Calculated properties

| compound | symmetry | method | result |
|---|---|---|---|
| rhombohedral MgHg3S3Se | R3m | GGA-PBEsol | volume of the unit cell (hexagonal axes, 24 atoms) 613.8 Å³; volume per atom 25.57 Å³ |
| FeMo2O7 | P21/c | r2SCAN+U | volume of the unit cell (20 atoms) 374.0 Å³ |
| Zr2CrB6 | P6/mmm | r²SCAN | volume of the unit cell 86.40 Å³; number of atoms in the cell 9 |
| trigonal Hf3Se4Te2 | P-3m1 | rVV10 | volume of the unit cell 248.7 Å³; number of atoms in the cell 9; volume per atom 27.63 Å³ |
| rhombohedral AuIn2Pd2Sb | R-3m | PET-OMAD-S (machine-learned potential) | volume of the unit cell (hexagonal axes, Z = 3) 359.7 Å³; volume per atom 19.99 Å³ |
| hexagonal NbWSi | P-62m | GGA-PBE | volume of the unit cell 139.9 Å³; number of atoms in the cell 9; volume per atom 15.55 Å³ |
| tetragonal Sr4SnS5 | I4/m | GGA-PBEsol | volume of the unit cell 524.2 Å³; number of formula units Z 2 |
| TiWRuCu | P4mm | GGA-PBEsol | volume of the unit cell (Z = 1) 56.34 Å³; volume per atom 14.09 Å³ |
| Re2TcO6 | P-31m | r²SCAN | volume of the unit cell 94.95 Å³; number of formula units Z 1 |
| MgCd7S4Te2Se2 | Pm | GGA-PBEsol | volume of the unit cell (16 atoms) 441.1 Å³ |
| monoclinic PdNb2Te6 | C2/m | optB88-vdW | volume of the unit cell 517.9 Å³; number of formula units Z 2; volume per atom 28.77 Å³ |
| tetragonal Mg3ZrZn4 | P4/mmm | r²SCAN | volume of the unit cell (Z = 1) 139.0 Å³ |